Calculated properties

Ta2Mn3Ge in P63/mmc by DFT (r2SCAN) => germanium 4p occupation number per atom 3.2, barycentre of the filled part of the Ge 4p band referenced to the Fermi energy -4.20 eV
ZrTiC in C2/m by DFT (r2SCAN) => Fermi-level DOS projected onto Zr 4d orbitals (per eV per Zr atom) 0.72, Fermi-level DOS projected onto Ti 3d orbitals (per eV per Ti atom) 1.00, Fermi-level DOS projected onto C 2p orbitals (per eV per C atom) 0.069
Sc2Zr4O8Se2S in P-3m1 by the RPA on formation and cohesion (on r2SCAN's orbitals) (remark: from hcp Zr) => random-phase-approximation (RPA) formation energy -3.16 eV atom⁻¹
C6H12N2O4 in P-1 by r2SCAN+D3(BJ) => onset energy of strong light absorption (abs. coeff. 10/μm) 3.792 eV, reflectance at 589 nm 7.453 %, 589 nm refractive index 1.751, imaginary part of the refractive index at 589 nm 0.000, 193 nm refractive index 1.770, imaginary part of the refractive index at 193 nm 0.029
TiZrV2N4 in P3m1, on the lattice of TiNbV2N4 by hybrid DFT (HSE06) => calculated band gap 0.00 eV
Sc2ZnIn in P4/mmm by DFT (r2SCAN) => (ρλ)_max (worst transport axis) 16.1 ×10⁻¹⁶ Ω m²
HfTi2Te6 in P-31m by rVV10 => second-order elastic constant C33 45.31 GPa, second-order elastic constant C44 14.73 GPa, Poisson's ratio (Voigt–Reuss–Hill average) 0.254
Zr3WN6 in Cmc21 by DFT (r2SCAN) => EFG V_zz (W) -35.6 ×10²¹ V/m², asymmetry parameter of the electric field gradient at W 0.04
CdFePa2O8 in I-4 by DFT (r2SCAN) => protactinium 5f occupation number per atom 1.4, barycentre of the filled part of the Pa 5f band referenced to the valence band edge E_v -2.05 eV, oxygen 2p occupation number per atom 4.7, barycentre of the filled part of the O 2p band referenced to the valence band edge E_v -2.35 eV
CuNb2O6 in Pbcn by r2SCAN+U => calculated band gap 2.33 eV; vs measured: CuNb2O6 (phase not stated): band gap = 1.9 eV
Ba2PtZrO6 in Fm-3m, electrons in the conduction band by HSE06 + SOC => absolute Seebeck coefficient S(T = 300 K) at doping level N = 1e+18 cm⁻³ -628 μV/K, absolute Seebeck coefficient S(T = 300 K) at doping level N = 1e+19 cm⁻³ -429 μV/K, absolute Seebeck coefficient S(T = 300 K) at doping level N = 1e+20 cm⁻³ -233 μV/K, absolute Seebeck coefficient S(T = 300 K) at doping level N = 1e+21 cm⁻³ -56 μV/K
Li6HfTi2N6 in P-3 by DFT (r2SCAN) => formation energy from the elements -1.26 eV atom⁻¹
Ca3NbN3 in Cmcm by DFT (r2SCAN) => Ca a-axis RMS displacement at 298 K 0.084 Å, root-mean-square displacement of calcium atoms along b at 298 K 0.090 Å, 298 K rms displacement ⟨u_c²⟩^(1/2) of calcium atoms 0.082 Å, Nb a-axis RMS displacement at 298 K 0.067 Å, root-mean-square displacement of niobium atoms along b at 298 K 0.065 Å, 298 K rms displacement ⟨u_c²⟩^(1/2) of niobium atoms 0.067 Å
Sr3As2 (tristrontium diarsenide) in Immm by DFT-PBEsol => formation energy from the elements -1.02 eV atom⁻¹; vs measured: Sr3As2 (phase not stated): formation enthalpy = -147.3 kcal/mol (298 K)
AgCd2AlSe4 in I-42m, (101) surface by DFT (r2SCAN) => surface ionization potential 5.78 eV
ThTlTe2Br in P21/m by DFT (r2SCAN) => cell length a 9.592 Å, lattice constant b 4.527 Å, c 9.638 Å, crystallographic density D_x 6.344 g/cm3, mean nearest-neighbour (NN) spacing 3.059 Å, cell angle beta (conventional cell) 105.2 degrees
BaMnO3 (barium manganese trioxide) in P63mc by DFT (r2SCAN) => formation energy from the elements -2.62 eV atom⁻¹
Ge2SeS in R3m by r2SCAN+rVV10 and r2SCAN => average energy of the polar longitudinal-optic modes 32 meV
CoNi3S4 in P-43m by r2SCAN+rVV10 => volume per atom 16.1 A^3/atom
NbPd2Al in P63/mmc by PET-OMAD-S (machine-learned potential) => second-order elastic constant C44 55.87 GPa, Poisson's ratio (Voigt–Reuss–Hill average) 0.333, polycrystalline longitudinal elastic wave velocity v_l 5.480 km s⁻¹, S-wave velocity of the polycrystalline material 2.745 km s⁻¹, Debye temperature from elastic wave velocities 364.9 K
BaCuSi2O6 (Chinese purple) in I4/mmm by DFT (r2SCAN) => K/G 2.71, longitudinal speed of sound 5.50 km s⁻¹, S-wave velocity V_S 2.73 km s⁻¹, v_m 3.07 km s⁻¹, θ_Debye 380 K, κ_min 1.1 W m⁻¹ K⁻¹
UO2(H2AsO4)2·H2O in C2/c, electrons by HSE06 + SOC (remark: The electrons are so heavy that they may hop rather than move in bands, which the calculation assumes) => absolute Seebeck coefficient S(T = 600 K) at doping level N = 1e+18 cm⁻³ -814 μV/K, absolute Seebeck coefficient S(T = 600 K) at doping level N = 1e+19 cm⁻³ -616 μV/K, absolute Seebeck coefficient S(T = 600 K) at doping level N = 1e+20 cm⁻³ -417 μV/K, absolute Seebeck coefficient S(T = 600 K) at doping level N = 1e+21 cm⁻³ -214 μV/K
LiMgPdSn-type MnFeCoGe by DFT (r2SCAN) => formation energy from the elements -0.08 eV atom⁻¹
LaPdCrO6 in P-31c by DFT (r2SCAN) => net magnetic moment μ 0.11 Bohr magnetons per atom